Calculated properties

PBE+D3(BJ) predicts that TiSn4S10 [#12] has a cell volume of 650.7 Å³ and a number of atoms in the cell of 30. LDA gives ordered Sn0.125Ge0.875 [#8] a cell volume of 370.5 Å³ and a number of atoms in the cell of 16. r²SCAN gives LiBaHoS3 [#63] a cell volume of 563.3 Å³ and a number of atoms in the cell of 24. HSE predicts that Cr4Zn2CAs [#164] (remark: doubtful) has a cell volume of 120.4 Å³, a number of atoms in the cell of 8 and a volume per atom of 15.05 Å³. PET-OMat-S (machine-learned potential) predicts that ordered Sc0.75In0.25N [#221] has a cell volume (8 atoms) of 95.52 Å³. GGA-PBE predicts that Pb2ScTaO6 [#123] has a cell volume (10 atoms) of 137.2 Å³. r²SCAN gives Sr2FeO3 [#71] a cell volume of 180.2 Å³ and a number of atoms in the cell of 12. BLYP gives monoclinic NaNiO2 a cell volume of 84.80 Å³ and a number of formula units Z of 2.